{"formula": "Pt2PdB", "sg": "#63", "case": "(100) slab, d_slab = 5.1 Å", "xc": "r²SCAN", "vacuum work function [eV]": 5.1}
{"formula": "Ba3Zn2Sn3", "sg": "Cmcm", "xc": "r²SCAN", "percentage of solar radiation absorbed by an opaque slab [%]": 47, "daylight transmittance of a 10 nm film [%]": 18, "width of the hyperbolic region [eV]": 0.00, "mean imaginary part of the interband dielectric function from 800 to 2500 nm": 17}